{"compound": "ScZr2Rh9", "space_group": "P4/mmm", "method": "r2SCAN", "width of the hyperbolic frequency range [eV]": 0.00, "mean imaginary dielectric constant ε₂ due to interband transitions at wavelengths of 800 to 2500 nm": 49}